Computed values

## monolayer WSi2N4 on Pd(100)
r2SCAN+rVV10 with HSE06 band edges results
remark: this method failed a lab check: a barrier's change between two contacts, against spectra
n-type Schottky barrier: 1.098 eV
p-type Schottky barrier: 1.596 eV

## TiTe/3C-SiC (110)
r2SCAN with HSE06 band edges results
remark: this method failed its lab check
n-type Schottky barrier: 0.49 eV
p-type Schottky barrier: 1.74 eV

## cubic LaCd (110)/cubic Sc2O3 (110) interface
r2SCAN+rVV10 with HSE06 band edges results
remark: this method failed a lab check: a barrier's change between two metals on one substrate
n-type Schottky barrier: 1.19 eV
p-type Schottky barrier: 4.49 eV

## Pd (111)/1L-MoSSe (S side down)
r2SCAN+rVV10 with HSE06 band edges results
remark: this method failed a lab check: a barrier's change between two contacts, against spectra
n-type Schottky barrier: 0.766 eV
p-type Schottky barrier: 1.18 eV

## Ir2Si/Si (001), with Sr segregation
r2SCAN with HSE06 band edges results
remark: this method failed its lab check
n-type Schottky barrier: 0.51 eV
p-type Schottky barrier: 0.61 eV

## orthorhombic TiGe2 (111)/rhombohedral CaUO4 (01-12) interface
r2SCAN+rVV10 with HSE06 band edges results
remark: this method failed a lab check: a barrier's change between two metals on one substrate
n-type Schottky barrier: 0.555 eV
p-type Schottky barrier: 3.03 eV

## Sc3In on GaN(0001)
r2SCAN with HSE06 band edges results
remark: this method failed its lab check
n-type Schottky barrier: 0.70 eV
p-type Schottky barrier: 2.46 eV

## α-Al (100)/orthorhombic ZnSiN2 (010) interface
r2SCAN+rVV10 with HSE06 band edges results
remark: this method failed a lab check: a barrier's change between two metals on one substrate
n-type Schottky barrier: 1.81 eV
p-type Schottky barrier: 3.07 eV

## P4/mbm YB4(100) on Fddd RuGa2(001)
r2SCAN+rVV10 with HSE06 band edges results
remark: this method failed a lab check: a barrier's change between two metals on one substrate
n-type Schottky barrier: 0.806 eV
p-type Schottky barrier: -0.216 eV

## Y3Si5/Si (001), with Sn segregation
r2SCAN with HSE06 band edges results
remark: this method failed its lab check
n-type Schottky barrier: 0.56 eV
p-type Schottky barrier: 0.56 eV

## Td-MoTe2/1L-GeS
r2SCAN+rVV10 with HSE06 band edges results
remark: this method failed a lab check: a barrier's change between two contacts, against spectra
n-type Schottky barrier: 1.64 eV
p-type Schottky barrier: 0.76 eV

## tetragonal NbAs (103)/C-type Gd2O3 (110) interface
r2SCAN+rVV10 with HSE06 band edges results
remark: this method failed a lab check: a barrier's change between two metals on one substrate; 4f levels left out
n-type Schottky barrier: 1.98 eV
p-type Schottky barrier: 3.41 eV